Er3Pd8Sb4 [Fm-3m]
functional: r2SCAN meta-GGA
N(E_F): 0.56 per eV per atom

Y₂Nb₂GeSi [P4mm, tetragonal]
functional: r2SCAN meta-GGA
N(E_F): 0.33 per eV per atom

BaRhIn₃ [Cmmm, orthorhombic]
functional: r2SCAN meta-GGA
N(E_F): 0.43 per eV per atom

Sr₂NiIrGa₄ [Amm2, orthorhombic]
functional: r2SCAN meta-GGA
N(E_F): 0.45 per eV per atom

PuAl2Si2 [Imma]
functional: r2SCAN meta-GGA
N(E_F): 0.37 per eV per atom

YPd2F8 [C2/m]
functional: r2SCAN meta-GGA
N(E_F): 0.11 per eV per atom

YPtSn₂ [P4/nmm, tetragonal]
functional: r2SCAN meta-GGA
N(E_F): 0.29 per eV per atom

Ti4Ta2Si3C3 [C2/c]
functional: r2SCAN meta-GGA
N(E_F): 0.35 per eV per atom